Computed values

| compound | space group | functional | net magnetization [μB per atom] |
|---|---|---|---|
| orthorhombic Co2NiIrAl4 | No. 25 | GGA-PBEsol | 0.08 |